Calculated properties

| Compound | Symmetry | Functional | Result |
|---|---|---|---|
| Ru$_3$AgCu$_2$ | P3m1 | GGA-PBEsol | unit cell volume 80.52 Å³; number of atoms in the cell 6 |
| CuO | Fm-3m | r²SCAN | unit cell volume (8 atoms) 73.69 Å³ |
| ordered Cd$_{0.25}$Zn$_{0.75}$S | P-43m | r2SCAN+rVV10 | unit cell volume 165.4 Å³; number of atoms in the cell 8 |
| CsNaWS$_4$ | P2$_1$/m | r2SCAN+rVV10 | unit cell volume 402.1 Å³; number of atoms in the cell 14 |